DFT results

r²SCAN predicts that orthorhombic Cu₂HgS₄Sn (space group Pmn2₁, no. 31) has a vib. entropy (50 K) of 47.2 J/(mol K), a vib. entropy (100 K) of 111.2 J/(mol K), a vib. entropy (200 K) of 212.8 J/(mol K), a vib. entropy (298 K) of 283.2 J/(mol K), a vib. entropy (600 K) of 416.8 J/(mol K) and a vib. entropy (1000 K) of 517.6 J/(mol K).
PBEsol+DMFT gives NbMo2Se2Te4 (space group P3m1) a linear specific heat coefficient γ of 10.746 mJ/(mol K²).
r²SCAN predicts that tetragonal AlNb₂ (space group P4₂/mnm, no. 136) has a heat capacity C_v at 50 K of 12.9 J/(mol K), a heat capacity C_v at 100 K of 38.7 J/(mol K), a heat capacity C_v at 200 K of 61.2 J/(mol K), a heat capacity C_v at 298 K of 68.1 J/(mol K), a heat capacity C_v at 600 K of 72.9 J/(mol K) and a heat capacity C_v at 1000 K of 74.1 J/(mol K).
r²SCAN predicts that rhombohedral C₃Ce₈NO₄ (space group R3̄m, no. 166) has a formation energy relative to the convex hull of 1 meV/atom, an E_coh per atom of 6.36 eV atom⁻¹, a DOS at the Fermi level of 0.69 per eV per atom, a bare linear specific-heat coefficient γ_b of 26.1 mJ/(mol K²) and a ρ of 7.64 g/cm³.
r²SCAN gives orthorhombic GeNi₅P₂ (space group Immm, no. 71) a formation energy relative to the convex hull of 68 meV/atom, an E_coh per atom of 4.63 eV atom⁻¹, a DOS at the Fermi level of 0.59 per eV per atom, a bare linear specific-heat coefficient γ_b of 11.04 mJ/(mol K²) and a ρ of 7.52 g/cm³.
r²SCAN predicts that monoclinic AlBiO₆Sr₃ (space group P2₁/c, no. 14) has a heat capacity C_v at 50 K of 45 J/(mol K), a heat capacity C_v at 100 K of 110 J/(mol K), a heat capacity C_v at 200 K of 188 J/(mol K), a heat capacity C_v at 298 K of 226 J/(mol K), a heat capacity C_v at 600 K of 260 J/(mol K) and a heat capacity C_v at 1000 K of 268 J/(mol K).
r²SCAN predicts that monoclinic Mg₃Sc₄Se₈ (space group C2/m, no. 12) has a formation energy relative to the convex hull of 50 meV/atom, an E_coh per atom of 4.47 eV atom⁻¹, a DOS at the Fermi level of 0.27 per eV per atom, a bare linear specific-heat coefficient γ_b of 9.4 mJ/(mol K²) and a ρ of 4.53 g/cm³.
r²SCAN+rVV10 gives RhIrTe4 (space group P2/m) a formation energy relative to the convex hull of 39 meV/atom, an E_coh per atom of 4.28 eV atom⁻¹, a DOS at the Fermi level of 0.55 per eV per atom, a bare linear specific-heat coefficient γ_b of 7.80 mJ/(mol K²), a ρ of 9.22 g/cm³ and a SOC-corrected formation energy of -0.370 eV atom⁻¹.